First-principles data

In2 Na1 O6 Sb1 (R3) by r2SCAN + SOC → r2SCAN band gap with spin-orbit coupling 2.18 eV
C22H18N4O2S2 (P-1) by r2SCAN + SOC → r2SCAN band gap with spin-orbit coupling 2.02 eV
C6H2CdN2O4 (P21/c) by r2SCAN + SOC → r2SCAN band gap with spin-orbit coupling 3.06 eV
Cl6 Nb1 Rb1 (C2/c) by r2SCAN + SOC → r2SCAN band gap with spin-orbit coupling 2.49 eV
Cl6 Hg1 K2 Sr1 (R3) by r2SCAN + SOC → r2SCAN band gap with spin-orbit coupling 3.42 eV
C19H12BrN3O2 (P-1) by r2SCAN + SOC → r2SCAN band gap with spin-orbit coupling 1.51 eV
BeCl2·4H2O (P21/c) by r2SCAN + SOC → r2SCAN band gap with spin-orbit coupling 6.02 eV
Ag2 Rb2 Se4 Zr1 (C222) by r2SCAN + SOC → r2SCAN band gap with spin-orbit coupling 2.13 eV
Na2BaSnTe4 (I-42m) by r2SCAN + SOC → r2SCAN band gap with spin-orbit coupling 0.77 eV
La2S3 (Pnma) by r2SCAN + SOC → r2SCAN band gap with spin-orbit coupling 1.28 eV [lab value: La2S3 (phase not stated): band gap = 3.0 eV]
F3 Ge2 I1 (C222_1) by r2SCAN + SOC → r2SCAN band gap with spin-orbit coupling 3.10 eV
Hg(IO3)2 (P21) by r2SCAN + SOC → r2SCAN band gap with spin-orbit coupling 3.17 eV